Within r2SCAN, CrHgO4 (Pnma) is found to have a unit cell volume (24 atoms) of 362.9 Å³.
Within LDA, ordered Cs0.5Rb0.5MgBi (P4mm) is found to have a unit cell volume (6 atoms) of 208.1 Å³.
Within HSE06, tetragonal CaSi2 is found to have a unit cell volume (12 atoms) of 246.1 Å³.
Within LDA, As2STe2 (R-3m) is found to have a unit cell volume (hexagonal axes, 15 atoms) of 367.2 Å³ and a volume per atom of 24.48 Å³.
Cl4SeTe3Zr2 (Cm) was studied in PET-MAD-S 1.6 (machine-learned potential), where its unit cell volume (20 atoms) equals 605.3 Å³.
Au2Mn (C2/m) was studied in SevenNet-0 (machine-learned potential) (remark: doubtful: it relaxed to a cell whose proportions differ from the given one's by over 8%), where its unit cell volume equals 204.0 Å³ and its number of atoms in the cell equals 12.
Within r2SCAN, La2MgO6Rh (P-1) is found to have a unit cell volume (Z = 1) of 122.1 Å³.
Within MS1, BaF4Sn (P4/mmm) is found to have a unit cell volume of 109.7 Å³ and a number of atoms in the cell of 6.
Fr3IO (Pm-3m) was studied in r2SCAN, where its unit cell volume equals 217.5 Å³, its number of formula units Z equals 1 and its volume per atom equals 43.51 Å³.
MoPtRhRu (Pmmm) was studied in SOGGA, where its unit cell volume equals 56.01 Å³, its number of formula units Z equals 1 and its volume per atom equals 14.00 Å³.
ordered Mo1.5W1.5Pt (C2) was studied in r2SCAN, where its unit cell volume (16 atoms) equals 250.3 Å³.
Within SG4, ordered In0.25Ga0.75As0.5P0.5 (Amm2) is found to have a unit cell volume (16 atoms) of 360.4 Å³.
Within PBE, ordered CuAl0.25Ga0.75O2 (P-3m1) is found to have a unit cell volume (16 atoms) of 177.5 Å³.
Ba3ThSe7 (Imm2) was studied in r2SCAN, where its unit cell volume (Z = 2) equals 707.3 Å³.
Within r2SCAN+U, Ca3O4V (I4/mmm) is found to have a unit cell volume (32 atoms) of 409.9 Å³.
Within r2SCAN+rVV10, LaNaS2 (R-3m) is found to have a unit cell volume (hexagonal axes) of 301.3 Å³ and a number of atoms in the cell of 12.